- TaMoSi in P-62m: r2SCAN unit cell volume 137.1 Å³, number of atoms in the cell 9
- CrFePd₆ in P4/mmm, No. 123: PBEsol unit cell volume 112.5 Å³, number of atoms in the cell 8
- GeO₂ in Ibam, No. 72: HSE06 unit cell volume (Z = 12) 552.1 Å³
- E-phase TiNiSi: PET-OMat-S (machine-learned potential) unit cell volume 158.2 Å³, number of atoms in the cell 12
- Ta2Nb3VN6 in P-6m2: LAK unit cell volume 129.0 Å³, number of atoms in the cell 12
- hexagonal WSi₂: r2SCAN unit cell volume 120.6 Å³, number of atoms in the cell 9, volume per atom 13.40 Å³
- Ag₂GaAl₄ in R-3m, No. 166: r2SCAN unit cell volume (hexagonal axes, 21 atoms) 345.4 Å³, volume per atom 16.45 Å³
- BaMo₂O₅F₄ in P2₁, No. 4: r2SCAN+rVV10 unit cell volume (Z = 2) 331.2 Å³
- Ti3Cu4 in I4/mmm: EAM (force field) unit cell volume 202.0 Å³, number of formula units Z 2, volume per atom 14.43 Å³
- Sr4CaPd2 in Ima2: r2SCAN unit cell volume 1075 Å³, number of formula units Z 4, volume per atom 38.38 Å³
- Tl2Hg3S4 in C2/c: PBEsol unit cell volume 905.8 Å³, number of atoms in the cell 36
- Zr₄PbC₂Se in P-6m2, No. 187: HSE06 unit cell volume (8 atoms) 138.7 Å³
- KMgHF2 in Pmma: r2SCAN+rVV10 unit cell volume 124.7 Å³, number of atoms in the cell 10, volume per atom 12.47 Å³
- HfVO₄ in Cmmm, No. 65: PBEsol unit cell volume (12 atoms) 133.0 Å³, volume per atom 11.09 Å³
- NbVC in Cmmm, No. 65: r2SCAN unit cell volume (Z = 4) 151.5 Å³
- HfPdMn in I4mm, No. 107: r2SCAN (remark: not the ground state) unit cell volume (6 atoms) 101.6 Å³, volume per atom 16.93 Å³
- Ta₂TiAl₉ in Fmmm, No. 69: MACE-MPA-0 (machine-learned potential) unit cell volume 737.3 Å³, number of formula units Z 4
- Rb₄Ce₃SmS₈ in R-3m, No. 166: r2SCAN+rVV10 unit cell volume (hexagonal axes) 1405 Å³, number of formula units Z 3, volume per atom 29.27 Å³
- cubic Cs₂AgInCl₆: optB88-vdW unit cell volume 1176 Å³, number of atoms in the cell 40
- ZrMn2Fe3 in R3m: r2SCAN unit cell volume (hexagonal axes, Z = 3) 252.7 Å³, volume per atom 14.04 Å³
- Pr₃Ni₄Ge₄ in Immm, No. 71: r2SCAN unit cell volume 413.8 Å³, number of formula units Z 2
- Sr3Bi2O4Te2 in R-3m: HSE06+D3(BJ) unit cell volume (hexagonal axes, Z = 3) 678.5 Å³, volume per atom 20.56 Å³
- LuVO3 in Pnma: PBEsol unit cell volume (20 atoms) 212.6 Å³
- BaGd₂ZnO₅ in Pnma, No. 62: r2SCAN+D4 unit cell volume (Z = 4) 510.1 Å³